Calculated properties

When NaCl-type SnSb is calculated with r²SCAN, the mean linear thermal expansion coefficient at 300 K is 18.05 10⁻⁶/K, the mean Grüneisen parameter at 300 K is 2.215, the heat capacity at constant pressure at 300 K is 51.44 J/(mol K) and the entropy at 298.15 K is 94.82 J/(mol K). Measurements on SnSb (phase not stated) find a linear thermal expansion coefficient of 15.8 10⁻⁶/K (298 K).
We ran PBEsol+DMFT on Rh4CoNi4 (I4/mmm, no. 139) and found that its electronic heat capacity coefficient γ is 82.719 mJ/(mol K²).
When Ba2ZnAs2 (Cmc21) is calculated with r²SCAN+rVV10, the isochoric heat capacity (50 K) is 59.5 J/(mol K), the isochoric heat capacity (100 K) is 99.0 J/(mol K), the isochoric heat capacity (200 K) is 117.0 J/(mol K), the isochoric heat capacity (298 K) is 121.0 J/(mol K), the isochoric heat capacity (600 K) is 124.0 J/(mol K) and the isochoric heat capacity (1000 K) is 124.5 J/(mol K).
We ran r²SCAN on MnSbS2 (R-3m, no. 166) and found that its energy above hull is 144 meV/atom, its cohesive energy is 3.46 eV/atom, its states at Fermi level is 0.47 per eV per atom, its unenhanced Sommerfeld coefficient is 4.40 mJ/(mol K²), its density is 4.67 g/cm³ and its formation energy with spin-orbit coupling is -0.541 eV/atom.
When Zr2MoSi6 (C222, no. 21) is calculated with PBEsol+DMFT, the electronic heat capacity coefficient γ is 5.616 mJ/(mol K²).
We ran r²SCAN on BaSrMgAl (F-43m, no. 216) and found that its energy above hull is 103 meV/atom, its cohesive energy is 2.36 eV/atom, its states at Fermi level is 0.93 per eV per atom, its unenhanced Sommerfeld coefficient is 8.80 mJ/(mol K²) and its density is 3.20 g/cm³.
We ran r²SCAN on Mo2Cr4Ge3C3 (C2/c, no. 15) and found that its energy above hull is 41 meV/atom, its cohesive energy is 5.02 eV/atom, its states at Fermi level is 0.56 per eV per atom, its unenhanced Sommerfeld coefficient is 15.8 mJ/(mol K²) and its density is 7.29 g/cm³.
When TaNb4Al (C2/m, no. 12) is calculated with r²SCAN, the energy above hull is 98 meV/atom, the cohesive energy is 6.29 eV/atom, the states at Fermi level is 0.74 per eV per atom, the unenhanced Sommerfeld coefficient is 10.38 mJ/(mol K²), the density is 9.02 g/cm³ and the formation energy with spin-orbit coupling is -0.079 eV/atom.
We ran PBEsol+DMFT on CoB (Pnma, no. 62) (under biaxial strain of +3% in the (010) plane) and found that its electronic heat capacity coefficient γ is 1.422 mJ/(mol K²). Measurements on unstrained CoB (Pnma) find a Sommerfeld coefficient of 0.66 mJ/(mol K²).
When Sn3C5 (P-43m) is calculated with PBEsol, the mean linear thermal expansion coefficient at 300 K is 5.468 10⁻⁶/K, the mean Grüneisen parameter at 300 K is 1.197, the heat capacity at constant pressure at 300 K is 142.80 J/(mol K) and the entropy at 298.15 K is 140.64 J/(mol K).
We ran r²SCAN on Ba2Pt5Au5 (Pmmm, no. 47) and found that its energy above hull is 0.0 meV/atom, its cohesive energy is 4.70 eV/atom, its states at Fermi level is 0.42 per eV per atom, its unenhanced Sommerfeld coefficient is 11.8 mJ/(mol K²), its density is 15 g/cm³ and its formation energy with spin-orbit coupling is -0.547 eV/atom.
When Mo2Co3Cu (R-3m, no. 166) is calculated with PBEsol+DMFT, the electronic heat capacity coefficient γ is 39.678 mJ/(mol K²).
We ran r²SCAN on BaIn3Sn (Cmcm) and found that its energy above hull is 17 meV/atom, its cohesive energy is 2.97 eV/atom, its states at Fermi level is 0.27 per eV per atom, its unenhanced Sommerfeld coefficient is 3.15 mJ/(mol K²), its density is 6.40 g/cm³ and its formation energy with spin-orbit coupling is -0.476 eV/atom.
When Ba2RhPdSn4 (Amm2, no. 38) is calculated with PBEsol+DMFT, the electronic heat capacity coefficient γ is 9.312 mJ/(mol K²).
We ran r²SCAN on SrRu2Si2 (I4/mmm, no. 139) and found that its energy above hull is 23 meV/atom, its cohesive energy is 5.48 eV/atom, its states at Fermi level is 0.36 per eV per atom, its unenhanced Sommerfeld coefficient is 4.25 mJ/(mol K²) and its density is 6.26 g/cm³.
When V3Te (Pm-3n, no. 223) is calculated with r²SCAN+rVV10, harmonic, at constant volume, the harmonic heat capacity at 298 K by r2SCAN is 90.0 J/(mol K).